1. tetragonal zirconium tantalum niobium antimonide ZrTaNbSb [I4/mmm]: DFT-PBEsol unit cell volume 309.3 Å³, number of atoms in the cell 16, volume per atom 19.33 Å³
2. K2CrO4 [Pnma]: RPBE (remark: it relaxed far from the starting structure) unit cell volume (Z = 4) 553.0 Å³, volume per atom 19.75 Å³
3. monoclinic In<sub>3</sub>BNP<sub>3</sub> [Cm]: DFT-r2SCAN unit cell volume (Z = 2) 300.9 Å³, volume per atom 18.80 Å³
4. monoclinic Na<sub>8</sub>Tl<sub>2</sub>Cl<sub>3</sub>F<sub>5</sub>Br<sub>2</sub> [Pm]: PET-MAD-S 1.6 (machine-learned potential) unit cell volume (Z = 1) 403.8 Å³
5. tetragonal VBO<sub>4</sub> [I4<sub>1</sub>/amd]: DFT-r2SCAN unit cell volume 190.1 Å³, number of formula units Z 4, volume per atom 7.920 Å³
6. monoclinic Mg-Pd-Au-Zn compound MgPdAuZn<sub>5</sub> [C2/m]: DFT-r2SCAN unit cell volume (Z = 4) 495.0 Å³
7. tetragonal tin zinc oxide Sn<sub>3</sub>ZnO<sub>4</sub> [P4mm]: r²SCAN+rVV10 unit cell volume (Z = 1) 136.3 Å³
8. orthorhombic indium gallium oxide InGaO<sub>3</sub> [Cmc2<sub>1</sub>]: HSE06+D3(BJ) unit cell volume 243.9 Å³, number of formula units Z 4
9. hexagonal Ta<sub>2</sub>CP [P6<sub>3</sub>/mmc]: LAK unit cell volume 110.3 Å³, number of atoms in the cell 8, volume per atom 13.79 Å³
10. orthorhombic Lu-Co-In compound LuCo<sub>2</sub>In [Pmma]: DFT-r2SCAN unit cell volume (8 atoms) 139.5 Å³
11. triclinic C<sub>22</sub>H<sub>4</sub>F<sub>10</sub>N<sub>4</sub>O<sub>2</sub> [P-1]: r²SCAN+rVV10 unit cell volume (42 atoms) 439.7 Å³
12. trigonal zinc cadmium sulfide ZnCd<sub>2</sub>S<sub>3</sub> [P-3m1]: DFT-r2SCAN unit cell volume 113.3 Å³, number of atoms in the cell 6
13. rhombohedral yttrium scandium nitride YSc<sub>2</sub>N [R-3m]: SevenNet-0 (machine-learned potential) unit cell volume (hexagonal axes, 12 atoms) 234.0 Å³
14. tetragonal Ba-Y-Zn compound BaYZn [P4/mmm]: DFT (LDA) unit cell volume 178.8 Å³, number of formula units Z 2
15. monoclinic GeB<sub>2</sub>O<sub>3</sub>F<sub>2</sub> [C2/m]: r²SCAN+D4 unit cell volume (32 atoms) 381.1 Å³
16. CaZn2Ga4 [I4/mmm]: PET-MAD-S 1.6 (machine-learned potential) unit cell volume (14 atoms) 257.7 Å³, volume per atom 18.40 Å³